{"formula": "Sc2ZrAs2S2", "sg": "Pmmm, orthorhombic", "xc": "MACE-MPA-0 (machine-learned potential)", "unit cell volume (7 atoms) [Å³]": 149.7}
{"formula": "SrAuSb", "sg": "Amm2, orthorhombic", "xc": "PET-OMAD-S (machine-learned potential)", "unit cell volume (Z = 2) [Å³]": 165.7}